First-principles data

Ca2HfMnC2N2 (P63/mmc) by r2SCAN meta-GGA => elastic shear modulus 111 GPa, tensile modulus 265 GPa
Pb2Ta2O7 (P2/c) by r2SCAN meta-GGA => elastic shear modulus 61 GPa, tensile modulus 157 GPa